RuCuZn2 in Fm-3m, no. 225; DFT-PBEsol; unit cell volume (16 atoms): 204.6 Å³; volume per atom: 12.79 Å³
SnO2 in P3_221, no. 154; DFT-PBEsol; unit cell volume: 150.1 Å³; number of atoms in the cell: 9; volume per atom: 16.67 Å³
pyrite-type RuS2 in Pa-3; DFT-r2SCAN; unit cell volume (12 atoms): 178.7 Å³; volume per atom: 14.89 Å³
Cu10Hg3Zn2Sn5S20 in C2; DFT-HSE06; unit cell volume: 1682 Å³; number of atoms in the cell: 80
Cr4FeCoB4 in P4/m, no. 83; DFT-PBE; unit cell volume (10 atoms): 87.62 Å³; volume per atom: 8.762 Å³
BaMo3O10 in P2_1/c, no. 14; DFT-r2SCAN; unit cell volume (56 atoms): 776.7 Å³
Cd3ZnSe4 in P-43m, no. 215; DFT-PBEsol; unit cell volume: 212.6 Å³; number of formula units Z: 1
InAlN2O8 in C2; SevenNet-l3i5 (machine-learned potential); unit cell volume: 290.6 Å³; number of atoms in the cell: 24; volume per atom: 12.11 Å³
Ho3Ni2Sn3 in Cmcm, no. 63; DFT-r2SCAN; unit cell volume (32 atoms): 692.5 Å³; volume per atom: 21.64 Å³
BaNiAlSi2 in R-3m, no. 166; DFT-r2SCAN; unit cell volume (hexagonal axes): 602.1 Å³; number of formula units Z: 6
In3S4 in Fd-3m; DFT (LDA); unit cell volume: 1293 Å³; number of formula units Z: 8
RbK2V3O8 in P-3m1, no. 164; PBE+U; unit cell volume: 221.1 Å³; number of formula units Z: 1
CdMgSSe in P3m1; DFT-PBEsol; unit cell volume (4 atoms): 101.6 Å³
InB3P4 in P-4m2, no. 115; DFT (LDA); unit cell volume (Z = 1): 111.8 Å³
rhombohedral AgTaO3 in R3c, no. 161; r2SCAN+D3; unit cell volume (hexagonal axes, Z = 6): 360.3 Å³
WMoRh2 in Pmmm, no. 47; PET-OMat-S (machine-learned potential); unit cell volume: 59.36 Å³; number of formula units Z: 1
Ag10Te in Cmcm; r2SCAN+rVV10; unit cell volume (88 atoms): 1605 Å³
HfZrTiSe6 in Cm, no. 8; HSE06+D3; unit cell volume: 443.1 Å³; number of formula units Z: 2; volume per atom: 24.61 Å³
MgSc5Ir4 in P4/mmm, no. 123; PET-MAD-S 1.6 (machine-learned potential); unit cell volume (10 atoms): 182.1 Å³; volume per atom: 18.21 Å³
Heusler CuAuZn2 in Fm-3m; DFT-r2SCAN; unit cell volume: 226.4 Å³; number of atoms in the cell: 16
CsLiTa2O6 in R3m, no. 160; DFT-PBEsol; unit cell volume (hexagonal axes, 30 atoms): 397.3 Å³
Mn2MoGe in I4/mmm, no. 139; r2SCAN+rVV10; unit cell volume (8 atoms): 112.7 Å³
K2MgF4 in I4/mmm, no. 139; DFT-PBE; unit cell volume: 217.0 Å³; number of formula units Z: 2
Sr2Mg2Pt2Si3Ge in C2, no. 5; WC; unit cell volume: 391.0 Å³; number of formula units Z: 2